Simulation summary

Calculations on ordered Ba0.2Ca0.8 in R-3m with DFT-r2SCAN yield an E above hull of 21 meV atom⁻¹, a DOS(E_F) of 0.76 per eV per atom, a bare linear specific-heat coefficient γ_b of 1.80 mJ/(mol K²) and a density of 2.10 g/cc.
With r2SCAN+U, we obtain for SnNiF6 in R-3 a phonon entropy at 50 K of 13.6 J/(mol K), a phonon entropy at 100 K of 50.4 J/(mol K), a phonon entropy at 200 K of 126.4 J/(mol K), a phonon entropy at 298 K of 187.2 J/(mol K), a phonon entropy at 600 K of 312.0 J/(mol K) and a phonon entropy at 1000 K of 410.4 J/(mol K).